Calculated properties

Calculations on HfAuGa (P-6m2) with DFT-PBE yield a density ρ of 13.52 g/cm³, a signed distance to the hull of all other phases (positive above) of -2 meV/atom, a cohesive energy Ec of 4.54 eV per atom and a DOS at EF of 0.52 per eV per atom.

Calculations on LuAuSe2 (#62) with r²SCAN+rVV10 yield a density ρ of 8.89 g/cm³, a signed distance to the hull of all other phases (positive above) of 78 meV/atom and a cohesive energy Ec of 4.71 eV per atom.

Calculations on KCuF2 (#141) with DFT-r2SCAN yield a density ρ of 3.58 g/cm³ and a cohesive energy Ec of 3.63 eV per atom.

With DFT-r2SCAN, we obtain for CeSn4As5 (#166) a density ρ of 6.61 g/cm³, a signed distance to the hull of all other phases (positive above) of 55 meV/atom, a cohesive energy Ec of 3.49 eV per atom and a DOS at EF of 0.41 per eV per atom.

Calculations on RaBaCu4O4 (#119) with DFT-r2SCAN yield a density ρ of 6.66 g/cm³, a signed distance to the hull of all other phases (positive above) of 2 meV/atom and a cohesive energy Ec of 4.50 eV per atom.

With r²SCAN+rVV10, we obtain for BaCu2S2 (P-3m1) a density ρ of 5.52 g/cm³ and a cohesive energy Ec of 4.38 eV per atom.

Calculations on NaTlPo (#62) with r²SCAN+rVV10 yield a density ρ of 7.34 g/cm³ and a cohesive energy Ec of 2.57 eV per atom.

Calculations on CeMgHg2 (#225) with DFT-r2SCAN yield a density ρ of 9.49 g/cm³, a signed distance to the hull of all other phases (positive above) of 21 meV/atom, a cohesive energy Ec of 2.14 eV per atom and a DOS at EF of 0.54 per eV per atom.

With r²SCAN+U+rVV10, we obtain for Mn2Pt3O8 (#12) a density ρ of 8.73 g/cm³ and a signed distance to the hull of all other phases (positive above) of 101 meV/atom.

With DFT-r2SCAN, we obtain for KAsS2 (#15) a density ρ of 2.59 g/cm³, a signed distance to the hull of all other phases (positive above) of 35 meV/atom and a cohesive energy Ec of 3.16 eV per atom.

Calculations on BaMg2PdPt (I4mm) with DFT (LDA) yield a density ρ of 7.49 g/cm³ and a DOS at EF of 0.37 per eV per atom.

Calculations on EuNiIr (#63) with DFT-r2SCAN yield a density ρ of 13.04 g/cm³, a signed distance to the hull of all other phases (positive above) of 44 meV/atom, a cohesive energy Ec of 5.04 eV per atom and a DOS at EF of 1.06 per eV per atom.

Calculations on Pb2YAgSe4 (#65) with DFT-r2SCAN yield a density ρ of 7.11 g/cm³, a signed distance to the hull of all other phases (positive above) of 51 meV/atom and a cohesive energy Ec of 3.85 eV per atom.

With DFT-PBE, we obtain for Sc3Pt4Al4 (#71) a density ρ of 8.70 g/cm³, a signed distance to the hull of all other phases (positive above) of 77 meV/atom, a cohesive energy Ec of 5.43 eV per atom and a DOS at EF of 0.65 per eV per atom.

Calculations on LiInAlP2 (R-3m) with DFT-r2SCAN yield a density ρ of 3.36 g/cm³ and a cohesive energy Ec of 3.43 eV per atom.

Calculations on LiCr2F6 (#102) with r²SCAN+U yield a density ρ of 3.66 g/cm³ and a signed distance to the hull of all other phases (positive above) of 14 meV/atom.

With DFT-r2SCAN, we obtain for LuMn4Ge2 (#136) a density ρ of 7.77 g/cm³, a signed distance to the hull of all other phases (positive above) of -36 meV/atom, a cohesive energy Ec of 3.98 eV per atom and a DOS at EF of 0.49 per eV per atom.

With DFT-r2SCAN, we obtain for BeP2O6 (I-42d) a density ρ of 2.53 g/cm³, a signed distance to the hull of all other phases (positive above) of -98 meV/atom and a cohesive energy Ec of 5.57 eV per atom.

Calculations on KCuH2 (#140) with DFT-PBE yield a density ρ of 2.62 g/cm³, a signed distance to the hull of all other phases (positive above) of 70 meV/atom and a cohesive energy Ec of 2.26 eV per atom.

Calculations on Ba2AgTeO6 (#87) with DFT-r2SCAN yield a density ρ of 6.82 g/cm³, a signed distance to the hull of all other phases (positive above) of -7 meV/atom and a cohesive energy Ec of 4.51 eV per atom.

With DFT-r2SCAN, we obtain for Li10Cu2BN5 (#166) a density ρ of 2.56 g/cm³, a signed distance to the hull of all other phases (positive above) of 47 meV/atom and a cohesive energy Ec of 3.53 eV per atom.

Calculations on K3AlO3 (#12) with DFT-r2SCAN yield a density ρ of 2.66 g/cm³ and a cohesive energy Ec of 4.27 eV per atom.

With DFT-r2SCAN, we obtain for NaPd2PtCd2 (#123) a density ρ of 10.38 g/cm³, a signed distance to the hull of all other phases (positive above) of 124 meV/atom, a cohesive energy Ec of 3.14 eV per atom and a DOS at EF of 0.24 per eV per atom.

Calculations on Ba3Ti2GeO9 (C2) with DFT-r2SCAN yield a density ρ of 6.40 g/cm³ and a cohesive energy Ec of 6.05 eV per atom.

With DFT-r2SCAN, we obtain for Lu2Ti2O5Se2 (#65) a density ρ of 6.01 g/cm³, a signed distance to the hull of all other phases (positive above) of 16 meV/atom and a cohesive energy Ec of 6.41 eV per atom.

Calculations on CsMnO2 (#122) with DFT-r2SCAN yield a density ρ of 4.87 g/cm³, a signed distance to the hull of all other phases (positive above) of 102 meV/atom, a cohesive energy Ec of 4.25 eV per atom and a DOS at EF of 0.33 per eV per atom.

Calculations on Li3(CN2)(N3) (#160) with DFT-r2SCAN yield a density ρ of 1.61 g/cm³ and a cohesive energy Ec of 4.47 eV per atom.

Calculations on Na2FeTeO6 (#5) with r²SCAN+U yield a density ρ of 4.38 g/cm³ and a signed distance to the hull of all other phases (positive above) of 23 meV/atom.

With DFT-r2SCAN, we obtain for CaCoSi (#129) a density ρ of 3.86 g/cm³, a signed distance to the hull of all other phases (positive above) of 8 meV/atom, a cohesive energy Ec of 4.30 eV per atom and a DOS at EF of 0.43 per eV per atom.

Calculations on sodium tetrathiotantalate (Na3TaS4) (#114) with DFT-PBE yield a density ρ of 3.30 g/cm³, a signed distance to the hull of all other phases (positive above) of 25 meV/atom and a cohesive energy Ec of 4.09 eV per atom.

Calculations on CuInF6 (#148) with DFT-r2SCAN yield a density ρ of 4.87 g/cm³, a signed distance to the hull of all other phases (positive above) of 9 meV/atom and a cohesive energy Ec of 3.67 eV per atom.

Calculations on NaLa5Ti5O18 (#146) with DFT-r2SCAN yield a density ρ of 5.90 g/cm³, a signed distance to the hull of all other phases (positive above) of 10 meV/atom and a cohesive energy Ec of 6.82 eV per atom.